Simulation summary

rhombohedral ZrSe2 (zirconium diselenide) (R-3m) by G0W0@r2SCAN, with spin-orbit coupling where it matters, averaged at 300 K, over all directions → mean G₀W₀ electron effective mass 0.45 mₑ